At the HSE06 with independent particles, at long wavelengths level, orthorhombic lanthanum gallate (Pnma) (wavelength: 589) shows a long-wavelength refractive index (HSE06-IPA) of 2.02 and a long-wavelength birefringence in the independent-particle approximation with HSE06 bands of 0.024.